First-principles data

Within PET-OMat-S (machine-learned potential), B7N3P3As [Imm2] (at 4 GPa) is found to have a volume per atom of 9.2 Å^3/atom.

The (010) surface of bismuth aluminum oxide Bi2Al4O9 [Pbam] was studied in G0W0@r2SCAN, with the vacuum from r2SCAN (remark: about 0.3 eV less on a face of like energy), where its surface ionisation potential of the most stable crystal face from one-shot GW equals 7.11 eV and its depth of the G0W0 conduction band minimum below the vacuum level at the most stable surface equals 2.23 eV.

the copper platinum sulfide CuPtS4 [C2/c] was studied in r2SCAN+rVV10, where its Drude plasma frequency equals 0.51 eV, its rms Fermi velocity ⟨v_F²⟩^(1/2) equals 1.24 ×10⁵ m/s, its electrical resistivity times electron MFP equals 268 ×10⁻¹⁶ Ω m², its smallest principal plasma frequency equals 0.21 eV, its maximum Drude plasma frequency equals 0.76 eV and its ρλ along the most favorable axis equals 134 ×10⁻¹⁶ Ω m².

the V-Ru-Rh-Al compound VRuRhAl [F-43m] was studied in r²SCAN, where its R(450 nm) equals 55 %, its R(550 nm) equals 56 %, its R(633 nm) equals 58 % and its R(650 nm) equals 58 %.